Simulation summary

According to DFT (r2SCAN), Cr<sub>3</sub>Al<sub>4</sub> (I4/mmm, No. 139) has a cell volume per atom of 13.8 Å³ per atom.

According to r2SCAN+rVV10, InS (C2/m, No. 12) (temperature: 300 K) has a lattice thermal conductivity κ<sub>L</sub> in the a direction of 8.4 W/mK, a b-direction phonon thermal conductivity k<sub>ph</sub> of 6.6 W/mK and a κ<sub>L</sub>,c of 2.6 W/mK.

According to HSE06 + SOC, holes in Cu2ZnSiSe2S2 (C2) has a thermopower at 300 K for a doping level of 1e+18 cm⁻³ of 530 μV K⁻¹, a thermopower at 300 K for a doping level of 1e+19 cm⁻³ of 337 μV K⁻¹, a thermopower at 300 K for a doping level of 1e+20 cm⁻³ of 169 μV K⁻¹ and a thermopower at 300 K for a doping level of 1e+21 cm⁻³ of 80 μV K⁻¹.

At the DFT (r2SCAN) level, Ce<sub>3</sub>Co<sub>11</sub>B<sub>4</sub> (P6/mmm, No. 191) shows a net magnetization of 0.41 μ_B/atom. When it is measured, the saturation moment per atom is 0.271 μB (20 K, neutron diffraction).

At the hybrid DFT (HSE06) level, GdSiBO5 (P21/c) shows a computed direct band gap of 6.88 eV and a computed E<sub>g</sub> (with SOC) of 6.66 eV.

At the DFT (r2SCAN) level, V<sub>4</sub>Ir (C2/m, No. 12) shows a min. optical phonon freq. at Γ (imag. as negative) of 144.4 cm^-1.

According to DFT (r2SCAN), ZnS (P3m1, No. 156) has a maximum phonon frequency of 343 cm^-1, a highest zone-center longitudinal optical phonon frequency of 343 cm^-1, an average phonon frequency of 214 cm^-1, an equivalent Debye temperature for the first phonon frequency moment of 411 K, a max. phononic bandgap width of 62 cm^-1 and a vibrational energy at 0 K of 39.8 meV/atom. When ZnS (ZnS structure) is measured, the zone-centre LO phonon is 350 cm⁻¹ (infrared reflectivity oscillator fit). When ZnS (phase not stated) is measured, the Debye temperature is 336 K.

At the HSEsol level, Fe<sub>2</sub>Co<sub>2</sub>PtNi (P4/mmm, No. 123) (remark: without LO-TO splitting) shows a highest phonon wavenumber at q = 0 (without LO–TO splitting) of 300 cm^-1.

At the SevenNet-0 (machine-learned potential) level, Cd<sub>2</sub>Pb<sub>2</sub>SSe<sub>3</sub> (P3m1, No. 156) shows a heat of formation of -0.52 eV/atom.

At the TM level, a sheet of ZrSnSe4 (Pmn21) (2 layers) shows an E<sub>vac</sub> − E<sub>F</sub> of 5.96 eV.

At the PBEsol+DMFT at 600 K with a fixed double counting level, Ag<sub>3</sub>TiTe<sub>4</sub> (P-43m, No. 215) shows a magnetic-ion character at the poorer band edge in DMFT, set to 0 if gapless or if a wide band determines the gap of 0.00 %.

According to r2SCAN+rVV10, the 119Sn Mössbauer spectrum of In2Sn2Se5 (C2/m) has a chemical isomer shift of tin relative to SnO<sub>2</sub> or CaSnO<sub>3</sub> of 3.32 mm/s, a Mössbauer quadrupole splitting of tin of 0.63 mm/s, a zz component of the Sn electric-field-gradient tensor in its principal axis system of -7.57 ×10²¹ V/m² and an electric field gradient asymmetry η at the tin nucleus of 0.22.

At the r2SCAN+rVV10 level, CsK5O2I2 (Cmmm) shows an electron DOS effective mass of 0.36 m0, a N<sub>C</sub> (300 K) of 5.5e+18 per cm³, a CB1–CB2 separation of 0.40 eV, a hole effective mass m<sub>h</sub>* of 1.5 m0, a m<sub>h</sub>* (DOS) of 3.3 m0 and a hole effective density of states (Nv) at 300 K of 1.5e+20 per cm³.

At the r2SCAN+rVV10 level, rhombohedral LiTaO<sub>3</sub>(11-20)/fluorite-type NiSi<sub>2</sub>(110) (remark: carriers leaked into the film; an idealized interface; this method failed its lab check) shows an inverse interfacial capacitance density at fixed ionic positions of -2.1 m²/F and a clamped-ion equivalent oxide thickness change ΔEOT of -0.7 Å.

At the hybrid DFT (HSE06) level, Bi<sub>4</sub>MnFe<sub>3</sub>O<sub>12</sub> (P1, No. 1) shows a computed energy band gap of 2.64 eV.

At the r2SCAN with HSE06 band edges level, Zn vacancy in orthorhombic ZnSb (Pbca) (in the growth that favours it most) (remark: further charges may be stable) shows a defect formation energy at mid-gap of 0.29 eV.

According to r2SCAN+rVV10 with HSE06 band edges, an Al<sub>Ge</sub> center in AgInGeTe<sub>4</sub> (I-4, No. 82) (in the growth limit that most favours this defect) has a defect formation energy at mid-gap of 0.05 eV.

According to DFT (r2SCAN), LiCu<sub>3</sub>HfS<sub>4</sub> (P-43m, No. 215) has a hull distance of 50 meV/atom, a cohesive energy of 4.44 eV/atom, a crystal density of 4.83 g cm⁻³ and an E<sub>form</sub> (SOC) of -0.945 eV/atom.

According to r2SCAN+rVV10, PbSn3S6 (P21/m) has a hull distance of 61 meV/atom, a cohesive energy of 3.70 eV/atom, a crystal density of 5.18 g cm⁻³ and an E<sub>form</sub> (SOC) of -0.471 eV/atom.

At the DFT (r2SCAN) level, Y<sub>2</sub>Ru<sub>3</sub>IrGe<sub>4</sub> (P-4m2, No. 115) shows a Fermi-level density of states g(E<sub>F</sub>) in the presence of SOC of 0.41 per eV per atom.

At the DFT (r2SCAN) level, a (100)-oriented film of SrS<sub>3</sub> (about 13 Å thick, with selenium in place of the outermost sulfur) shows an E<sub>vac</sub> − E<sub>CBM</sub> of 3.93 eV.

At the DD-RSH-CAM level, Zn on N's site in Ba2ZnN2 (I4/mmm) shows a transition level ε(3+/2+) measured from the VBM of 0.77 eV, a transition level ε(3+/2+) measured down from the CBM of 0.89 eV, a transition level ε(2+/+) measured from the VBM of 1.07 eV and a transition level ε(2+/+) measured down from the CBM of 0.60 eV.

According to r2SCAN+rVV10, Re<sub>2</sub>BrCl<sub>8</sub> (C2/m, No. 12) has a Re spin moment magnitude (with SOC) of 0.73 Bohr magnetons.

According to DFT (r2SCAN), Tb (Im-3m, No. 229) has an electronic DOS at the Fermi energy of 2.19 per eV per atom.

According to DFT (r2SCAN), TiCo<sub>4</sub>Ga<sub>5</sub> (P4/mmm, No. 123) has a Ti 3d orbital occupancy per atom of 3.0, an occupied Ti 3d band center relative to the Fermi level of -1.46 eV, a Co 3d orbital occupancy per atom of 8.0, an occupied Co 3d band center relative to the Fermi level of -1.79 eV, a Ga 4s orbital occupancy per atom of 1.0 and an occupied Ga 4s band center relative to the Fermi level of -7.59 eV.

According to hybrid DFT (HSE06), the (10-11) surface of Ca4MnF10 (R-3m) (ending in F over F, Ca, F, Ca, F, F and Mn, from the bulk band edges) has an E<sub>vac</sub> − E<sub>CBM</sub> of 1.82 eV.

According to DFT (r2SCAN), YNiAuZn (R3m, No. 160) has a min. optical phonon freq. at Γ (imag. as negative) of 91.28 cm^-1.

At the r2SCAN+rVV10 level, FeB-type ZrGe(010)/orthorhombic YAlO<sub>3</sub>(001) (remark: this method failed a lab check: work of separation) shows an ideal work of separation of 2.01 J/m².

According to r2SCAN+rVV10, I-42d CuAlSe2(110) on P-4m2 Si3Ge(112) [diamond structure (110)] (remark: not checked against measurements) has a valence-band offset (CuAlSe<sub>2</sub> minus Si<sub>3</sub>Ge) of -0.53 eV and a conduction-band offset (CuAlSe<sub>2</sub> minus Si<sub>3</sub>Ge) of 0.53 eV.

According to r2SCAN+rVV10, Rb<sub>3</sub>Pr<sub>3</sub>P<sub>4</sub>S<sub>16</sub> (P-1, No. 2) has an average Bader volume of Rb of 29.1 Å³, an average Bader volume of Pr of 19.5 Å³, an average Bader volume of P of 10.0 Å³ and an average Bader volume of S of 30.9 Å³.

According to r2SCAN+D3(BJ), 2H-NbS<sub>2</sub> ([11-20] axis strained by +3%, remaining dimensions unchanged) has a mean nearest-neighbor separation of 2.474 Å, a shortest Nb–neighbor distance in the first coordination shell of 2.474 Å and a longest Nb bond length in the first coordination shell of 2.491 Å.

At the HSE12s level, CaMg<sub>3</sub>Se<sub>4</sub> (Cm, No. 8) ([010] axis strained by -3.6%, remaining dimensions unchanged) shows a computed minimum direct band gap of 3.697 eV.